Calculations on ZnBe2S3 in Fdd2 with DFT-r2SCAN yield a smallest commensurate supercell area on 4H-SiC(0001) with strain ≤ 2% of 180 Å² and a strain ε of the best simple epitaxial fit to 4H-SiC(0001) of 13.9 %.
Calculations on BaBi2O4 in C2/m, #12 with DFT-r2SCAN yield a smallest commensurate supercell area on 4H-SiC(0001) with strain ≤ 2% of 238 Å² and a strain ε of the best simple epitaxial fit to 4H-SiC(0001) of 20.6 %.